compound & space group & functional & g(EF) [per eV per atom] \\
\hline
Rh2AgS4 & Fd-3m, No. 227 & r2SCAN & 0.87 \\